Simulation summary

According to SOGGA, Na3 O4 Pu1 (space group Fmmm, No. 69) (+3.6% (001) biaxial strain) (remark: doubtful) has a calculated energy gap of 0.00 eV. According to r²SCAN, BaZrTeO6 (space group P-31c) has a calculated energy gap of 3.53 eV. According to HSE06, F1 Lu1 Se1 (space group Pnma, No. 62) has a calculated energy gap of 3.95 eV. At the HSE06 level, Ba1 Sn1 Sr1 (space group F$\bar{4}$3m, No. 216) shows a calculated energy gap of 0.71 eV. According to HSE06, GaNpCl4 (space group R-3m) has a calculated energy gap of 3.40 eV. At the N12-SX level, the (100) face of magnesium selenate (space group I$\bar{4}$, No. 82) (5.4 Å thin film) shows a calculated energy gap of 5.88 eV. At the HSE06 level, Al2 Sr1 Te4 (space group I422, No. 97) shows a calculated energy gap of 2.15 eV. According to GGA-PBEsol, Cl6 K2 Sc1 Tl1 (space group R3, No. 146) (R3 configuration, 80% heteroatomic pairs) has a calculated energy gap of 3.40 eV.